compound & space group & case & functional & remark & result \\
\hline
GaPtNb & P-6m2, no. 187 & - & r2SCAN meta-GGA & - & spectral position of the reflectivity minimum 610 nm; reflectance at the dip minimum 52 % \\
V$_{2}$Nb$_{2}$SrO$_{11}$ & Cm, no. 8 & p-type conduction & r2SCAN + SOC & - & Seebeck coefficient at 900 K and a carrier concentration of 1e+18 cm⁻³ 822 uV/K; Seebeck coefficient at 900 K and a carrier concentration of 1e+19 cm⁻³ 624 uV/K; Seebeck coefficient at 900 K and a carrier concentration of 1e+20 cm⁻³ 426 uV/K; Seebeck coefficient at 900 K and a carrier concentration of 1e+21 cm⁻³ 235 uV/K \\
SnMgAc$_{2}$O$_{6}$ & P2$_{1}$/c, no. 14 & - & r2SCAN shifted to the HSE06 gap & - & refractive index in the long-wavelength limit 1.98; high-frequency dielectric constant 3.92; optical constant n at 589 nm 2.01; long-wavelength refractive-index anisotropy 0.018; 589 nm birefringence 0.019; Abbe coefficient 48 \\
P63/mmc AlTi4N3(0001) on Pnma Sb2Se3(101) & - & - & r2SCAN+rVV10 & - & shortest interfacial contact distance 2.41 Å; interface dipole potential -0.498 eV \\
Ba$_{x}$Sr$_{1-x}$TiO$_{3}$ (x = 0.5)/KNb$_{x}$Sb$_{1-x}$O$_{3}$ (x = 0.25) heterojunction, (001) orientation, at the in-plane lattice constant of PrScO$_{3}$ & - & - & a dielectric-dependent hybrid + SOC & - & valence band offset E$_{v}$(first layer) − E$_{v}$(second layer) 0.512 eV; calculated band gap E$_{g}$ of the first layer 3.161 eV; calculated band gap E$_{g}$ of the second layer 2.754 eV \\
TiGe$_{2}$O$_{6}$ & C2/c, no. 15 & titanium self-interstitial & r2SCAN with HSE06 band edges & further charges may be stable & unpaired electron number in the q = +4 state 0.00; unpaired electron number in the q = +3 state 1; unpaired electron number in the q = +2 state 0.00 \\
Ga$_{2}$CaS$_{4}$ & Fddd, no. 70 & hydrogen at an interstitial site & HSE06 hybrid DFT & - & (-/+) transition level above the valence band 2.13 eV; (-/+) transition level below the conduction band 1.82 eV \\
ZnCdTeSe & R3m, no. 160 & - & r2SCAN+rVV10 & - & phonon cutoff frequency 230 cm⁻¹; highest LO phonon frequency at Γ 230 cm⁻¹; phonon band center 127 cm⁻¹; Debye temperature θ$_{D}$ from the average phonon frequency 243 K; largest gap in the phonon spectrum 0 cm⁻¹; vibrational zero-point energy 23.6 meV per atom \\
V$_{2}$Y$_{2}$O$_{7}$(010) surface & P-1, no. 2 & top layer O, then O and YV & r2SCAN+U & - & surface energy γ 0.92 J m-2 \\
BaAgAuF6 & C2 & - & r2SCAN meta-GGA & - & ∂E$_{g}$/∂p -65.3 meV/GPa; calculated volume deformation potential of the band gap a$_{V}$ 2.27 eV; calculated hydrostatic deformation potential of the lowest direct gap (dE/d ln V) 1.87 eV; bulk modulus B 34.8 GPa \\
Sn$_{3}$Np & P4/mmm, no. 123 & +1% biaxial strain in the (100) plane & PBEsol+SOC & - & magnetic moment per atom 0.00 μB/atom \\
BiSiTe$_{3}$ & P-31m, no. 162 & - & r2SCAN+rVV10 & - & Bi 6s electron count per atom (filled states) 2.0; band center ε_6s − E$_{VBM}$ of occupied Bi states -10.89 eV; Bi 6p electron count per atom (filled states) 2.6; Si 3p electron count per atom (filled states) 2.6; Te 5s electron count per atom (filled states) 1.8; band center ε_5s − E$_{VBM}$ of occupied Te states -11.02 eV \\
GeSi2S6 & C2/c & electrons & r2SCAN + SOC & - & Seebeck coefficient at 300 K and a carrier concentration of 1e+18 cm⁻³ -458 uV/K; Seebeck coefficient at 300 K and a carrier concentration of 1e+19 cm⁻³ -266 uV/K; Seebeck coefficient at 300 K and a carrier concentration of 1e+20 cm⁻³ -125 uV/K; Seebeck coefficient at 300 K and a carrier concentration of 1e+21 cm⁻³ -64 uV/K \\
Zn$_{3}$CuCa$_{3}$ & C2/m, no. 12 & - & r2SCAN meta-GGA & - & ρλ along the worst axis 35.1 ×10⁻¹⁶ Ω m² \\
Mn$_{5}$La$_{12}$C$_{15}$ & P-62m, no. 189 & - & r2SCAN meta-GGA & - & first-neighbor distance r(C–C) 1.34 Å; shortest Mn–C bond length 1.76 Å; shortest La–C bond length 2.57 Å \\
ScIr6Ga5 & Cmmm & - & r2SCAN meta-GGA & - & average Bader volume of Sc 8.7 Å³; average Bader volume of Ir 18.6 Å³; average Bader volume of Ga 10.1 Å³ \\